Calculated properties

| formula | space group | functional | result |
|---|---|---|---|
| CoLa₂Mg₄Rh | Amm2 | r2SCAN with spin–orbit coupling | spin part of the magnetisation 0.09 T |
| InMg₃Se₄ | P4̄3m | r2SCAN+rVV10 | Se quadrupolar asymmetry parameter η_Q 0.00 |